Simulation summary

- CsCaSbI6 [P312]: r2SCAN+rVV10 mean Bader charge (Cs) 0.84 e, mean Bader charge (Ca) 1.52 e, mean Bader charge (Sb) 1.10 e, mean Bader charge (I) -0.58 e